Simulation summary

- Cu29Be3Ge4 (space group P31m): r2SCAN net moment 0.00 μB/formula unit
- PbYSr2N (space group P4/mmm): r2SCAN+rVV10 net moment 0.00 μB/formula unit
- ThCaF4 (space group P4/mmm): r2SCAN net moment 0.00 μB/formula unit
- RhFeV2 (space group P4/mmm): r2SCAN net moment 0.8 μB/formula unit
- Zr2ScN (space group P63/mmc): PBEsol (remark: the magnetic order is undecided) net moment 0.31 μB/formula unit
- Zn2P2S6 (space group C2/m): r2SCAN+rVV10 net moment 0.00 μB/formula unit
- rock salt vanadium(III) nitride: PBE+D3 net moment 0.00 μB/formula unit
- TiAu2CuSe4 (space group R-3m): r2SCAN+rVV10 (remark: the magnetic order is undecided) net moment 0.28 μB/formula unit
- iridium diarsenide (space group Pa-3): PBE net moment 0.00 μB/formula unit
- AgMgEr (space group P-62m): r2SCAN (remark: 4f moments left out) net moment 0.00 μB/formula unit
- HoPaO4 (space group R-3m): r2SCAN (remark: 4f moments left out) net moment 0.00 μB/formula unit
- GaPdV (space group Amm2): PBE net moment 0.00 μB/formula unit